Calculated properties

MgIn2Se4 in P-42m; PBEsol; lowest zone-centre optic mode frequency (negative when imaginary) 52.15 1/cm; isotropically averaged linear thermal expansion coefficient (TEC) at 300 K 7.910 10⁻⁶/K; overall Grueneisen parameter (T = 300 K) 0.538; constant-pressure heat capacity at 300 K 166.39 J/(mol K); S(298.15 K) 276.15 J/(mol K)
SrY4Au5 in P4/mmm; r²SCAN; distance to the convex hull 45 meV per atom; cohesive energy Ec 4.42 eV atom⁻¹; density of states at the Fermi level 0.55 per eV per atom; bare linear specific-heat coefficient γb 12.9 mJ/(mol K²); mass per unit volume 9.92 g cm⁻³; formation energy per atom including spin-orbit coupling -0.911 eV atom⁻¹